Calculated properties

At the HSE06 level, CoAl2 (space group Fm-3m) shows a unit-cell volume (12 atoms) of 174.7 Å³. At the PBE+U level, VMnMg₂F₁₀ (space group P2₁/c) shows a unit-cell volume (Z = 2) of 364.3 Å³. According to PBEsol, CuNa₂PS₄ (space group I4̄2m) has a unit cell volume (16 atoms) of 341.7 Å³. According to r²SCAN+rVV10, Np₃LiRb₂S₈ (space group P1) has a volume of the conventional unit cell (Z = 1) of 422.2 Å³ and a volume per atom of 30.16 Å³. At the PBEsol level, HgYCsSe₃ (space group Cmcm) shows a conventional cell volume of 732.3 Å³ and a number of formula units Z of 4. At the PBEsol level, PbSn₄GeS₂Te₄ (space group Cm) shows a cell volume of 678.4 Å³ and a number of atoms in the cell of 24. According to MACE-MPA-0 (machine-learned potential), ZnCdO₂ (space group P3m1) has a unit cell volume of 58.34 Å³ and a number of formula units Z of 1. At the r2SCAN level, Mn₂Ti₃C (space group R32) shows a volume of the conventional unit cell (hexagonal axes) of 995.8 Å³, a number of atoms in the cell of 72 and a volume per atom of 13.83 Å³. At the r2SCAN level, LiPtCd2 (space group Fm-3m) shows a unit cell volume (Z = 4) of 273.3 Å³ and a volume per atom of 17.08 Å³. According to HSE06, Al₄ScP₅ (space group I4̄) has a unit cell volume of 431.7 Å³ and a number of formula units Z of 2. According to PET-OMat-S (machine-learned potential), CrCs₄Se₂S₂ (space group C2) has a cell volume V of 726.3 Å³ and a number of atoms in the cell of 18. At the OFR2 level, Sn₂Au (space group Fm3̄m) shows a unit cell volume (12 atoms) of 297.6 Å³ and a volume per atom of 24.80 Å³. At the PBE level, NbScBa₂S₆ (space group Fm3̄m) shows a conventional cell volume (Z = 4) of 978.3 Å³. At the PBE level, Al₆As₂PSb₃ (space group Cm) shows a cell volume of 629.3 Å³ and a number of formula units Z of 2. According to LDA, CdLi₃ (space group Fm3̄m) has a conventional cell volume (Z = 4) of 264.7 Å³ and a volume per atom of 16.54 Å³. According to r2SCAN, InNa₃P₂ (space group P2₁/c) has a conventional cell volume of 1054 Å³ and a number of atoms in the cell of 48.